| Formula | Space group | System | Functional | Remark | Result |
|---|---|---|---|---|---|
| FrAuSe2 | P4/mbm | - | HSE06 | - | calculated min. direct gap 2.00 eV; calculated E_gap with SO coupling 1.57 eV; calculated smallest same-k valence-to-conduction gap with SOC 1.96 eV |
| Sr2SnI6 | R-3m | - | LDA | doubtful: it includes the strain energy of another functional's geometry | E_f -1.78 eV/atom |
| SrCu4Ge3 | P4/mmm | - | r2SCAN | - | DOS near E_F (about ±0.2 eV) 0.383 states/eV per atom |
| MgAl2GeN4 | I-42m | - | HSE06 | - | V/N 11.0 Å³ per atom |
| YZrB4 | P6/mmm | - | PET-OMAD-S (machine-learned potential) | - | B_0 195 GPa |
| Mg2SnSiAs4 | I-4 | - | r²SCAN+SOC | - | intrinsic thermopower at 900 K with a scattering rate proportional to the density of states -702 uV/K |
| BiSc3S6 | P21/m | for T = 600 K | r2SCAN | - | wavenumber below which modes carry 50% of the heat in a polycrystal with 100 nm grains 91 cm^-1; wavenumber below which modes carry 90% of the heat in a polycrystal with 100 nm grains 248 cm^-1 |
| I4/mmm Mn2Au(110) on C2/m In2Si2O7(010) | - | - | r²SCAN+rVV10 | - | shortest film–substrate distance 2.01 Å; interface dipole 0.429 eV |
| Ta2Ti2BiSb | I4mm | - | HSE06 | doubtful: it includes the strain energy of another functional's geometry | E_f -0.06 eV/atom |
| KZn2BO3Cl2 | R32 | +0.75% equibiaxial strain in (0001) | r2SCAN | - | wavenumber of the lowest-lying optical phonon at the Brillouin zone centre (negative if imaginary) 44.24 cm^-1 |
| Ti2Rh | I4/mmm | (001)-oriented surface, half a plane of Rh termination above Ti | r2SCAN | - | work function Φ 3.43 eV |
| Ti5Ir | Cmmm | - | r²SCAN+rVV10 | - | V/N 16.0 Å³ per atom |
| GeSb2O7 | Pnma | - | r²SCAN+rVV10 | - | V/N 11.8 Å³ per atom |
| DyNi4B | P6/mmm | - | r2SCAN | - | hyperbolic bandwidth 0.00 eV; interband ε_2 averaged over 800–2500 nm 46 |
| tetragonal Ba2OTe(001)/cubic YN(100) heterojunction, fit 2 | - | - | r²SCAN+rVV10 with HSE06 band edges | - | valence-band edge of Ba2OTe above that of YN -0.834 eV; conduction-band edge of Ba2OTe above that of YN 0.517 eV |
| Sr4FeMoO8 | C2/m | - | r²SCAN+U | - | Pugh's ratio B/G 1.92; longitudinal wave velocity 6.48 km/s; shear wave velocity 3.59 km/s; average sound speed v_avg 4.00 km/s; θ_Debye 495 K; theoretical minimum κ_L 1.3 W/m·K |
| a-Si:H (27 at.% H, 2.288 g/cm3) | - | - | r²SCAN+rVV10 | a learned potential made the glass | P 5.5 GPa |
| Li3ClI2 | Imm2 | - | MACE-MPA-0 (machine-learned potential) | - | E_f -1.54 eV/atom |
| Li4CaB10O16(OH)4 | Pnc2 | H vacancy, site 4c at 0.32 0.12 0.36 | r²SCAN with HSE06 band edges | further charges may be stable | ZPL of the conduction-band-to-defect transition (initial charge state 0) 4.77 eV; relaxation energy E_rel (electron capture, initial charge 0) 1.41 eV; average phonon energy for electron capture in charge state 0 108 meV; HR factor S, lower limit (e⁻ capture, charge state 0) 13.1; PL peak position for radiative electron capture by the 0 charge state 3.36 eV; emission linewidth at 300 K for electron capture by the 0 charge state 0.93 eV |
| Sr7Ru4O19 | C2/m | - | r2SCAN | - | d ln M/d ln V 0.30; K 108 GPa |
| BaSrZnMoO6 | F-43m | - | SevenNet-0 (machine-learned potential) | - | wavenumber of the lowest-lying optical phonon at the Brillouin zone centre (negative if imaginary) -94.44 cm^-1 |
| Cs4Ge(P2S6)2 | C2/c | - | r²SCAN+rVV10 | - | energy spacing of the two uppermost valence bands 0.00 eV |
| LaInPO | R-3m | p-type carriers | HSE06+SOC | - | thermopower at 300 K for a doping level of 1e+18 cm⁻³ 600 uV/K; thermopower at 300 K for a doping level of 1e+19 cm⁻³ 402 uV/K; thermopower at 300 K for a doping level of 1e+20 cm⁻³ 207 uV/K; thermopower at 300 K for a doping level of 1e+21 cm⁻³ 55 uV/K |
| BaSrSnSe4 | Ama2 | - | r²SCAN+rVV10 | - | CBM effective mass 0.58 m_e |
| V2O5 | Cmcm | electrons | HSE06+SOC | - | thermopower at 900 K for a doping level of 1e+18 cm⁻³ -800 uV/K; thermopower at 900 K for a doping level of 1e+19 cm⁻³ -602 uV/K; thermopower at 900 K for a doping level of 1e+20 cm⁻³ -403 uV/K; thermopower at 900 K for a doping level of 1e+21 cm⁻³ -206 uV/K |
| RhBi2 | P21/c | - | r²SCAN+SOC | The undoped crystal's own electrons and holes change the coefficient by 10 μV/K or more up to 10²⁰ per cm³ at 300 K, up to 10²¹ at 600 K and up to 10²¹ at 900 K, and the second set's often at heavier doping and lower temperature too. Those values, of which some even have their sign reversed, hang on the overlap, and on giving electrons and holes the same relaxation time. HSE06 gives these bands no gap | intrinsic thermopower at 300 K with a scattering rate proportional to the density of states -43 uV/K; intrinsic thermopower at 600 K with a scattering rate proportional to the density of states -32 uV/K; intrinsic thermopower at 900 K with a scattering rate proportional to the density of states -27 uV/K |
| MoTe2 | P-6m2 | - | r²SCAN+rVV10 | - | Pugh's ratio B/G 1.78; longitudinal wave velocity 2.98 km/s; shear wave velocity 1.69 km/s; average sound speed v_avg 1.87 km/s; θ_Debye 188 K; theoretical minimum κ_L 0.40 W/m·K |
| Sr2LaF8 | Immm | - | r2SCAN | - | B_0 74 GPa |
| TiMnAu4 | P4/mmm | - | r2SCAN | - | 3d-projected local density of states at the Fermi level per eV per titanium atom 1.42; 3d-projected local density of states at the Fermi level per eV per manganese atom 0.13; 5d-projected local density of states at the Fermi level per eV per gold atom 0.062 |
| BaGa2ZrCl8 | P2/m | - | r²SCAN+rVV10 | - | density of states effective mass of holes 1.4 m_e; N_v at 300 K 4.3e+19 cm^-3; energy spacing of the two uppermost valence bands 0.49 eV |
| bixbyite In2O3 | Ia-3 | V_In–V_O center | HSE06 | the host may rearrange around v_In–v_O(+2) | trap level E_t − E_v (+2/-1) 1.49 eV; trap depth E_c − E_t (+2/-1) 1.11 eV |
| WNi4Rh | C2/m | - | r2SCAN | - | Rh-projected spin moment magnitude from a calculation with spin-orbit coupling 0.38 μ_B; spin contribution to the total magnetic moment with SOC 1.50 μB per formula unit |